1. Sr$_2$Ir$_3$Ge$_5$ (Ibam): DFT-r2SCAN ħω_p (intraband, unscreened) 2.79 eV, smallest principal Drude plasma energy ħω_p 2.71 eV, lowest plasmon energy ħω_pl 16.26 eV, solar absorptance of an opaque sample 48 %, visible transmittance T$_{vis}$ at a film thickness of 10 nm 31 %, width of the photon-energy range with hyperbolic dispersion 0.00 eV
2. Pd6CuAg2Zn3 (P-1): DFT-r2SCAN average DOS within approximately ±0.4 eV of the Fermi level 0.406 states/eV per atom, highest Gamma-point phonon wavenumber of the calculated cell 230.2 cm-1, E$_{mix}$ (ref. Pd$_2$CuZn and Pd$_2$AgZn, both C2/m) 6.883 meV/atom